First-principles data

Compound  Space group  System  Theory  Remark  Result  lab value
ordered Zr$_{0.5}$Ti$_{0.5}$VSi  P4mm  -  PET-MAD-S 1.6 (machine-learned potential)  -  lowest optical phonon at the zone centre (negative if imaginary) 151.1 cm⁻¹  -
ordered CaPd$_2$Sb$_{0.5}$As$_{1.5}$  P$\bar{4}$m2  -  r2SCAN  -  permittivity at 633 nm (ε1) -7.5; permittivity at 633 nm (ε2) 8.6  -
GdMgCuAs$_2$  P3m1  -  HSE06  -  computed band gap 0.80 eV  -
Sc$_2$CoNi  P4/mmm  -  r2SCAN+SOC  -  spin magnetisation 0.14 T  -
KCdClBr2  P21/m  on the lattice of RbCdClBr2  r2SCAN  -  lowest optical phonon at the zone centre (negative if imaginary) 39.89 cm⁻¹; mean electronic relative permittivity 2.978; long-wavelength refractive index (mean over directions) 1.726  -
cubic PbTiO3  Pm-3m  -  r2SCAN  -  energy above hull 30 meV/atom; cohesive energy 5.72 eV/atom; density 8.26 g/cm³; formation energy with spin-orbit coupling -2.444 eV/atom  PbTiO3 (macedonite, P4mm): formation enthalpy -1198.7 kJ/mol (298.15 K); PbTiO3 (tetragonal, P4mm): density 7.999 g/cm³ (single crystal)
Li5GaO4  Pbca  at 300 K  r2SCAN  -  lattice thermal conductivity (a) 6.4 W/(m K); lattice thermal conductivity (b) 6.2 W/(m K); lattice thermal conductivity (c) 6.0 W/(m K)  -
α-CO  P213  at 1 GPa  HSE06+D3  -  lattice constant a 5.304 Å; density 1.246 g/cm³; mean distance to the nearest neighbour 1.130 Å; shortest distance from C to its first shell of neighbours 1.130 Å; longest distance from C to its first shell of neighbours 1.130 Å; change in volume -15.41 %  CO (solid, P213) at ambient pressure: density 1.05 g/cm³ (corrected to 0 K); CO (α, P213) at ambient pressure: a = 5.63 Å (solid, below 61.5 K)
ScTiInAl  I4/mmm  -  PET-OMat-S (machine-learned potential)  -  lowest optical phonon at the zone centre (negative if imaginary) 108.2 cm⁻¹  -
MgLa$_2$Al  Fm$\bar{3}$m  -  SG4  -  density of states within about 0.2 eV of the Fermi level 0.831 states/eV per atom; mean Fermi velocity 2.817 10⁵ m/s  -
Sr$_4$P  Fdd2  -  r2SCAN+rVV10  -  magnetisation 0.051 T; spin polarisation at Fermi level 11 %  -
CsCa(CO3)F  P-62m  -  r2SCAN  -  mean Bader charge (Cs) 0.89 e; mean Bader charge (Ca) 1.66 e; mean Bader charge (C) 2.34 e; mean Bader charge (O) -1.35 e; mean Bader charge (F) -0.86 e  -
Ti$_3$TaSn$_2$  Cmmm  -  r2SCAN  -  net spin moment (with spin-orbit coupling) 0.73 μB per formula unit  -
InAlNAs  Pmm2  -  PBEsol  -  volume 18.2 Å³/atom  -
ordered Mg$_{0.5}$Hg$_{0.25}$Zn$_{0.25}$S  P3m1  at a pressure of 4 GPa  PBEsol  without LO-TO splitting  top optical phonon 407 cm-1  -
Ca$_6$Ag$_5$Si  Cmmm  -  r2SCAN  -  states at the Fermi level 0.53 per eV per atom  -
film of RuTe$_2$(111) on WSe$_2$(0001)  -  -  r2SCAN+rVV10  -  work of separation 0.383 J/m²; shortest distance across 3.48 Å; interface dipole 0.123 eV  -
BaAgSF  P4/nmm  O$_\text{F}$, in the growth regime where the defect forms most readily  r2SCAN with HSE06 band edges  further charges may be stable  formation energy with Fermi level at valence band top (charge 0) 2.03 eV; formation energy with Fermi level at valence band top (charge -1) 2.30 eV  -
Sr2SnO4  Cmce  -  r2SCAN  has imaginary modes  most imaginary phonon frequency -53 cm-1; highest phonon frequency 767 cm-1  -
ordered Cd$_{0.2}$Zn$_{0.8}$Te$_{0.8}$Se$_{0.2}$  Imm2  -  r2SCAN+rVV10  -  computed band gap 1.56 eV  -
C13H17FO3S  P21  -  r2SCAN+SOC  -  r2SCAN gap with the coupling 4.29 eV  -
Ba$_2$ScSnO$_6$  Fm$\bar{3}$m  -  r2SCAN  -  volume 14.4 Å³/atom  -
Pt2RhSi  Fmmm  -  r2SCAN  -  states at Fermi level with spin-orbit coupling 0.71 per eV per atom; cohesive energy with spin-orbit coupling 5.58 eV/atom  -
film of Lu(0001) on Ti$_3$Al(10$\bar{1}$0)  -  -  r2SCAN+rVV10  -  work of separation 3.03 J/m²; shortest distance across 2.76 Å; contact potential -0.62 eV  -
NdHo$_3$S$_6$  P2$_1$/m  calculated at 600 K  r2SCAN  -  lattice thermal conductivity (a) 1.3 W/(m K); lattice thermal conductivity (b) 2.2 W/(m K); lattice thermal conductivity (c) 1.8 W/(m K)  -
RhSF  P3m1  Rh$_\text{i}$, in the growth regime where the defect forms most readily  r2SCAN+rVV10 with HSE06 band edges  -  formation energy with Fermi level at valence band top (charge -3) 8.48 eV  -
LaB$_2$C$_2$(101) surface  P4/mbm  -  r2SCAN+rVV10  -  work function 2.67 eV  -
Ti$_6$C$_3$N$_2$(10$\bar{1}$) surface  C2/m  Ti termination above Ti$_4$C$_3$N$_2$  r2SCAN  -  tensile surface stress averaged over directions 3.6 N/m  -
RbCoH$_3$  P6$_3$/mmc  -  r2SCAN  -  states at the Fermi level per eV per atom of its element (Co 3d) 0.11; states at the Fermi level per eV per atom of its element (H 1s) 0.032  -
Au$_2$HgPbTe$_4$  I$\bar{4}$2m  -  MACE-MPA-0 (machine-learned potential)  -  shear modulus (Hill average) 6.64 GPa; Young's modulus (Hill average) 18.69 GPa; elastic constant C11 38.94 GPa; elastic constant C12 30.78 GPa; elastic constant C13 31.35 GPa; elastic constant C33 40.90 GPa  -
CuAu$_4$Zn$_2$Ge  R$\bar{3}$m  -  r2SCAN  -  interband ε2 (3 eV) 9.7; interband ε2 (5 eV) 4.6  -
C$_{10}$H$_{10}$Br$_4$Cl$_2$CuN$_2$  C2/c  -  r2SCAN+rVV10  -  energy of formation -0.18 eV/atom  -